Simulation summary

Task: estimate the r2SCAN+U result for BaNpO<sub>2</sub>(PO<sub>4</sub>)·H<sub>2</sub>O [P2<sub>1</sub>/c, monoclinic].
Answer: energy above hull 0.0 meV/atom and density 5.50 g/cm³

Q: What does r²SCAN give for La8Ni2C [C2/m]?
A: The magnetisation is 0.036 T and the spin polarisation at Fermi level is -1 %.

Task: estimate the HSE06+D3 result for SiF<sub>4</sub> [C2/c, monoclinic] (+2% biaxial strain in the (001) plane).
Answer: calculated band gap 10.3 eV

Task: estimate the r2SCAN+rVV10 shifted to the HSE06 gap result for Rb2TeBr4F2 [C2/m].
Answer: refractive index at 589 nm (at 51° from a) 1.76, refractive index at 589 nm (at 38° from c) 2.31 and refractive index at 589 nm (along b) 2.47

Task: estimate the HISS result for Zr<sub>2</sub>BiAs [P6<sub>3</sub>/mmc, hexagonal].
Answer: density of states within about 0.4 eV of the Fermi level 0.234 states/eV per atom

Task: estimate the r²SCAN result for Co<sub>3</sub>Ga<sub>2</sub>Ge [Cmmm, orthorhombic] (remark: without LO-TO splitting).
Answer: highest zone-center phonon frequency 266 cm-1

Q: What does r2SCAN+U+rVV10 give for CoBr<sub>2</sub> [P-3m1, trigonal]?
A: The bulk modulus is 26 GPa.
Measurements on it find a bulk modulus of 24.9 GPa.

Q: What does r²SCAN give for Ca<sub>2</sub>Pd<sub>6</sub>As<sub>2</sub>P<sub>3</sub> [I4/mmm, tetragonal]?
A: The interband ε2 (0.5 eV) is 49, the interband ε2 (0.75 eV) is 30, the interband ε2 (1 eV) is 20, the interband ε2 (1.25 eV) is 15, the interband ε2 (1.5 eV) is 14 and the interband ε2 (2 eV) is 11.

Task: estimate the HSE result for CrPt<sub>4</sub>Pd [Pmmm, orthorhombic].
Answer: volume 15 Å³/atom

Q: What does GGA-PBEsol give for MgRhPdZn [F-43m, cubic]?
A: The calculated band gap is 0.0 eV.

Q: What does r2SCAN+rVV10 give for a cubic Pd<sub>3</sub>Sn(100)/orthorhombic Cu<sub>3</sub>Ge(001) junction?
A: The work of separation is 3.22 J/m², the shortest distance across is 2.34 Å and the contact potential is 0.30 eV.

Q: What does r2SCAN+rVV10 give for cubic perovskite CsGeBr<sub>3</sub>?
A: The bulk over shear modulus is 1.73, the longitudinal sound speed is 3.34 km/s, the transverse sound speed is 1.91 km/s, the mean sound speed is 2.12 km/s, the Debye temperature is 197 K and the minimum lattice thermal conductivity is 0.39 W/(m K).